monoclinic LiSr2ReN4 (P2_1/m) / DFT (r2SCAN) (remark: without LO-TO splitting) / highest zone-center phonon: 973 cm⁻¹
tetragonal Ba5Sn2Sb (I4/mcm) / DFT (r2SCAN) / mean Bader charge (Ba): 1.12 e / mean Bader charge (Sn): -1.70 e / mean Bader charge (Sb): -2.00 e
monoclinic MgZnSe2 (Cm), Li dopant on a Zn site (Li_Zn), site 2a at 0.75 0 0.25 / r2SCAN+rVV10 with HSE06 band edges (remark: further charges may be stable) / transition level above valence band (0/-1): 0.66 eV / transition level below conduction band (0/-1): 2.33 eV
orthorhombic Sr2Ga3Sn (Fmmm) / DFT (r2SCAN) / mean interband ε2 from 800 to 2500 nm: 14
rock-salt vanadium nitride (Fm-3m) / BLYP (remark: in its own antiferromagnetic order) / magnetic moment: 0.00 μB per atom
monoclinic RhTeCl (C2/m) / r2SCAN+rVV10 / highest phonon frequency: 265 cm-1 / highest longitudinal phonon frequency at gamma: 258 cm-1 / mean phonon frequency: 167 cm-1 / Debye temperature of the mean phonon frequency: 320 K / widest phonon gap: 0 cm-1 / zero point energy: 31.0 meV/atom
ScZrSb (I4/mmm) / DFT (r2SCAN) / calculated band gap: 0.00 eV
rhombohedral Hf4Zr3C7 (R-3m), neutral Zr-on-Hf antisite defect (Zr_Hf) (site 1 of 2), 42-atom cell / DFT (PBEsol) / density of states within about 0.4 eV of the Fermi level: 0.155 states/eV per atom